Computed values

According to HSE06, the (110) surface plane of SrCaZnAs2 (strontium calcium zinc arsenide) (#36) (8.2 Å film) has a surface EA of 1.94 eV.
According to r2SCAN, the (01-12) surface plane of Sc2(CN2)3 (#167) (top layer N, then C, from the bulk band edges) has a surface EA of 3.30 eV.
At the HSE06 level, the (110) surface plane of PdSi3P4 (#121) (top layer PdSiP2, then Si2P2, from the bulk band edges) shows a surface EA of 4.98 eV.
According to r2SCAN, the (211) surface plane of Mg4P6ON12 (#217) (top layer half a plane of N, then 2 P, from the bulk band edges) has a surface EA of 2.80 eV.
At the HSE06 level, the (101) surface of CoSF (P2/m) (ending in F over S, from the bulk band edges) shows a surface EA of 5.20 eV.
According to r2SCAN, the (10-14) surface plane of LiRhF6 (lithium rhodium fluoride) (#148) (top layer F, then F, from the bulk band edges) has a surface EA of 8.20 eV.
At the HSE06 level, the (100) surface plane of intermetallic ThPtSn (#216) (top layer half a plane of Pt, then ThSn, from the bulk band edges) shows a surface EA of 3.31 eV.